Tb₄FeGa₆Ge₆ in Im3̄m by r2SCAN -> net moment without 4f moments 0.00 μB per formula unit
DyNpPo₄ in Imm2 by r2SCAN+rVV10 -> net moment without 4f moments 3.69 μB per formula unit, magnetisation without 4f moments 0.21 T, spin polarisation at Fermi level percent without 4f moments 42
DyFe3(BO3)4 in P3121 by r2SCAN+U -> net moment without 4f moments 0.00 μB per formula unit